DFT results

Within PET-MAD-S 1.6 (machine-learned potential), NaGaAs (C2/m, No. 12) is found to have a conventional cell volume of 277.2 Å³ and a number of formula units Z of 4.
Ag2FeSnS4 (Fmm2, No. 42) was studied in HISS, where its conventional cell volume equals 743.6 Å³, its number of formula units Z equals 4 and its volume per atom equals 23.24 Å³.
CuAl3 (Cmmm, No. 65) was studied in LDA, where its conventional cell volume equals 113.6 Å³, its number of atoms in the cell equals 8 and its volume per atom equals 14.20 Å³.
Within rVV10, Sn3S5Te (P3m1, No. 156) is found to have a conventional cell volume of 225.7 Å³, a number of atoms in the cell of 9 and a volume per atom of 25.08 Å³.
Within PBEsol, ZrVSn (P4/nmm) is found to have a conventional cell volume of 114.0 Å³ and a number of atoms in the cell of 6.
Y3Rh8Sn (R3m) was studied in r2SCAN, where its conventional cell volume (hexagonal axes) equals 623.9 Å³ and its number of formula units Z equals 3.
Within PET-OMat-S (machine-learned potential), ZnCd2HgS4 (P-42m, No. 111) is found to have a conventional cell volume of 197.8 Å³, a number of formula units Z of 1 and a volume per atom of 24.72 Å³.
AuIn5Bi (I4mm, No. 107) was studied in r2SCAN, where its conventional cell volume equals 381.4 Å³, its number of atoms in the cell equals 14 and its volume per atom equals 27.24 Å³.